- orthorhombic Cu₄K₃RbO₄ (Imm2): HSE12s cell volume 539.0 Å³, number of formula units Z 2
- trigonal Al₂InN₃ (P3m1): PBEsol volume of the conventional unit cell 144.7 Å³, number of formula units Z 2
- Pb4HgTeSe4 (I4/m): r2SCAN unit-cell volume 587.8 Å³, number of atoms in the cell 20, volume per atom 29.39 Å³
- rhombohedral AlBiSc₂O₆ (R3): PBEsol volume of the unit cell (hexagonal axes, 30 atoms) 353.4 Å³
- Ag(O2)F (P21): r²SCAN+rVV10 cell volume V (8 atoms) 107.4 Å³
- tetragonal Al₂ZnNb (P4/mmm): r2SCAN volume of the conventional unit cell 61.24 Å³, number of formula units Z 1
- rhombohedral Cd₃Mg₂S₃Te₂ (R3m): SevenNet-l3i5 (machine-learned potential) conventional cell volume (hexagonal axes) 868.0 Å³, number of atoms in the cell 30, volume per atom 28.93 Å³
- trigonal ZnPb₂S₂Se (P3m1): PBE+U cell volume V (6 atoms) 146.7 Å³